Q: What does r²SCAN, against HSE06's band edges give for a chromium dopant on a silicon site in Mg₂GeSiN₄ in #31?
A: The depth of the donor charge transition level from the CBM is 2.20 eV, the energy of the defect's acceptor level (E_VBM = 0) is 3.57 eV and the deepest defect level measured from the nearest band edge is 1.77 eV.

Q: What does r²SCAN+U+rVV10 give for RbMgFe₂Br₈ in #1?
A: The electron density-of-states effective mass is 8.1 mₑ, the effective conduction band density of states (300 K) is 5.8e+20 cm^-3, the energy offset of the next same-spin conduction band is 0.01 eV, the separation between E_c↑ and E_c↓ is 2.05 eV, the hole effective mass m_h* is 7.4 mₑ and the effective hole mass for density of states calculations is 4.5 mₑ.

Task: estimate the r²SCAN+U result for Ca4MnF10 in R-3m.
Answer: root-mean-square displacement of Ca along one axis at 298 K 0.079 Å, root-mean-square displacement of Mn along one axis at 298 K 0.097 Å and root-mean-square displacement of F along one axis at 298 K 0.102 Å

Task: estimate the r²SCAN result for V₂PtGa in #123.
Answer: spectral reflectance R(λ) at 450 nm 51 %, spectral reflectance R(λ) at 550 nm 54 %, spectral reflectance R(λ) at 633 nm 58 % and spectral reflectance R(λ) at 650 nm 58 %

Q: What does r²SCAN give for ZrCo₂Ni₄ in #139?
A: The elastic modulus c11 is 285 GPa, the elastic modulus c12 is 177 GPa, the elastic modulus c13 is 117 GPa, the elastic modulus c33 is 359 GPa, the elastic modulus c44 is 70.9 GPa and the elastic modulus c66 is 87.6 GPa.

Q: What does PET-OMat-S (machine-learned potential) give for a neutral gallium vacancy defect (site 6 of 7) in Ga₇PAs₆ in #8 (42-atom host supercell, chemical potentials taken from the elemental phases)?
A: The defect formation enthalpy ΔH_f is 2.84 eV.

Q: What does r²SCAN give for Y(CN2)F in P21/m?
A: The rms vibrational amplitude of N in the a direction at 298 K is 0.070 Å, the b-axis RMS displacement of N at 298 K is 0.093 Å, the N c-axis RMS displacement at 298 K is 0.099 Å, the rms vibrational amplitude of F in the a direction at 298 K is 0.096 Å, the b-axis RMS displacement of F at 298 K is 0.092 Å and the F c-axis RMS displacement at 298 K is 0.085 Å.

Q: What does r²SCAN+rVV10 give for K₂TcI₂Br₄ in #12?
A: The Tc spin moment magnitude (with SOC) is 2.20 Bohr magnetons.

Q: What does r²SCAN+rVV10 give for CsYBeSe₃ in #63?
A: The average QTAIM atomic volume of Cs is 37.5 Å3, the average QTAIM atomic volume of Y is 14.7 Å3, the average QTAIM atomic volume of Be is 2.7 Å3 and the average QTAIM atomic volume of Se is 38.9 Å3.

Q: What does r²SCAN+rVV10 give for CuSc₅Te₈ in #216?
A: The per-atom electron population of the occupied Cu(3d) states is 9.8, the occupied Cu 3d band centre relative to the VBM is -1.68 eV, the per-atom electron population of the occupied Sc(3d) states is 1.6, the occupied Sc 3d band centre relative to the VBM is -2.19 eV, the per-atom electron population of the occupied Te(5s) states is 1.8 and the occupied Te 5s band centre relative to the VBM is -10.75 eV.

Q: What does r²SCAN give for colemanite (CaB₃O₄(OH)₃·H₂O)?
A: The Bader partial charge averaged over Ca sites is 1.68 e, the Bader partial charge averaged over H sites is 0.62 e, the Bader partial charge averaged over B sites is 2.43 e and the Bader partial charge averaged over O sites is -1.51 e.

Task: estimate the MS0 result for MoGeSi in Cmmm.
Answer: average volume per atom 14.1 Å^3/atom